First-principles data

- Ca3In2Ga2 [No. 12]: r2SCAN E_hull 28 meV per atom, cohesive energy (E_coh) 2.95 eV/atom, DOS at the Fermi level 0.34 per eV per atom, γ_band 5.67 mJ/(mol K²), density 4.28 g/cm^3